First-principles data

| crystal | symmetry | case | theory | result |
|---|---|---|---|---|
| C1 Ge1 Si8 | R3m | under biaxial strain of +1.5% in the (101̄0) plane | r²SCAN | near-Fermi-level density of states (DOS, window half-width ≈ 0.2 eV) 0.040 states/eV per atom; elastic strain energy 5.621 meV/atom; mean in-plane stress (negative in compression) 3.237 GPa |
| Ga2 Na2 S1 Se3 | R3m | - | HSE06+D3(BJ) | near-Fermi-level density of states (DOS, window half-width ≈ 0.2 eV) 0.817 states/eV per atom |
| Cu5 Sn1 | Cmmm | - | r²SCAN | near-Fermi-level density of states (DOS, window half-width ≈ 0.2 eV) 0.274 states/eV per atom |
| Au1 Fe1 Pd3 | Cmcm | - | r2SCAN+rVV10 | near-Fermi-level density of states (DOS, window half-width ≈ 0.2 eV) 0.481 states/eV per atom; degree of spin polarisation around EF -45.92 %; largest on-site spin moment 3.561 μB |